Computed values

V64ZnAl31C32 (No. 187) | DFT (r2SCAN) | total spin moment 0.00 μB per formula unit
Mn4Pd3Fe (P4/mmm) | DFT (r2SCAN) (remark: another spin order may be lower) | total spin moment 20.16 μB per formula unit
L10 MnNi (P4/mmm) | r2SCAN+SOC (remark: other calculations of this phase find no net moment) | total spin moment 4.78 μB per formula unit
MgBe2(PO4)2 (No. 163) | DFT (r2SCAN) | total spin moment 0.00 μB per formula unit
L12 Ni3Ga | mBEEF | total spin moment 1.00 μB per formula unit
Cu4Ni3MoO8 (No. 166) | DFT (r2SCAN) (remark: the magnetic order is undecided) | total spin moment 6.00 μB per formula unit
SrV2TlO6 (No. 123) | DFT (r2SCAN) (remark: another spin order may be lower) | total spin moment 1.09 μB per formula unit
Pt3Ni4Cu (No. 139) | rMS-RPBEl (remark: another spin order may be lower) | total spin moment 3.87 μB per formula unit
Mo2Te3 (No. 148) | r2SCAN+rVV10 | total spin moment 0.00 μB per formula unit
Ce2O2Se (P-3m1) | PBEsol+SOC (remark: other calculations of this phase find no net moment) | total spin moment 1.90 μB per formula unit
WTi3O8 (No. 21) | DFT (PBEsol) (remark: another spin order may be lower) | total spin moment 1.18 μB per formula unit
BaLaFeTaO6 (No. 82) | M06-SX (remark: another spin order may be lower) | total spin moment 4.0 μB per formula unit
SrO2 (I4/mmm) | DFT (r2SCAN) | total spin moment 0.00 μB per formula unit
La2V3Si4 (No. 14) | DFT (r2SCAN) | total spin moment 0.00 μB per formula unit
Sc2TiTe4 (No. 65) | HSE12 (remark: another spin order may be lower) | total spin moment 1.85 μB per formula unit
NaScSiO4 (R-3) | DFT (r2SCAN) | total spin moment 0.00 μB per formula unit
D019 MoCo3 | DFT (PBEsol) (remark: other calculations of this phase find no net moment) | total spin moment 0.76 μB per formula unit
IrNi5 (Amm2) | DFT (PBEsol) | total spin moment 3.54 μB per formula unit
Ti4CoAg3 (No. 123) | r2SCAN+rVV10 (remark: another spin order may be lower) | total spin moment 4.04 μB per formula unit
BAsO3 (Pbcm) | DFT (r2SCAN) | total spin moment 0.00 μB per formula unit
RbAgHfTe3 (No. 11) | r2SCAN+rVV10 | total spin moment 0.00 μB per formula unit
LiY2CuSe4 (No. 160) | DFT (r2SCAN) | total spin moment 0.00 μB per formula unit
Sc3GaAl (No. 63) | DFT (r2SCAN) | total spin moment 1.36 μB per formula unit
Li2BaLaGe3 (No. 63) | DFT (PBE) | total spin moment 0.00 μB per formula unit